| compound | symmetry | system | functional | result |
|---|---|---|---|---|
| orthorhombic Bi₂GaLiRb₂ | Ibam | - | r²SCAN+rVV10 | mean electron effective mass 0.71 m_e |
| tetragonal CaCoGe₂Mn | I4̄m2 | - | DFT-PBEsol | lowest optical phonon at the zone centre (negative if imaginary) 117.8 cm⁻¹ |
| orthorhombic Ir₂La₃Zn₃ | Cmcm | - | DFT-r2SCAN | formation energy -0.59 eV/atom |
| orthorhombic CdClO₃V | Pnma | - | DFT-r2SCAN | electronic permittivity 4.00; ionic permittivity 7.26; refractive index 2.00; birefringence 0.127; reflectance below the gap 0.111; electronic polarisability 11.8 Å³ per formula unit |
| trigonal CaCl₆KLa | P3̄1c | - | r²SCAN+rVV10 | nearest neighbours (Ca–Cl) 2.73 Å; nearest neighbours (La–Cl) 2.79 Å; nearest neighbours (K–Cl) 3.11 Å |
| Ti2NiSi2 | C2/m | - | DFT-r2SCAN | shear modulus 79.1 GPa; Young's modulus 206 GPa; Poisson ratio 0.30; density 5.06 g/cm³; hydrostatic bulk modulus 171 GPa; universal anisotropy index 0.64 |
| monoclinic AgO₂Pt | P2/m | at T = 300 K | DFT-r2SCAN | median speed (heat carriers along the worst direction) 1.2 km/s; median lifetime (heat carriers along the worst direction) 5.4 ps |
| β-BiKP₂Se₆ | - | - | r²SCAN+rVV10 | mean electron effective mass 2.30 m_e |
| monoclinic F₇SnY | P2₁/c | electron transport | HSE06 + spin-orbit coupling | highest power factor over relaxation time (300 K) 3.4 ×10¹⁰ W/(m K² s); highest power factor over relaxation time (600 K) 9.6 ×10¹⁰ W/(m K² s); highest power factor over relaxation time (900 K) 15 ×10¹⁰ W/(m K² s) |
| alpha-Ge | - | substitutional Bi complexed with O in an interstitial position | DFT-HSE06 | net spin moment (charge +1) 0 μB |
| NbRhCuIn | F-43m | - | DFT-r2SCAN | nearest neighbours (Nb–Cu) 2.74 Å; nearest neighbours (Nb–Rh) 2.74 Å; nearest neighbours (Rh–In) 2.74 Å |
| trigonal O₆Ta₂V | P3̄1m | - | HSE12s | net magnetic moment 0.33 μB/atom |